| Compound | Symmetry | Theory | Electronic DOS in a window of about ±0.4 eV centered on the Fermi energy [states/eV per atom] |
|---|---|---|---|
| PbRuYSi | P21/m, No. 11 | r2SCAN+rVV10 | 0.348 |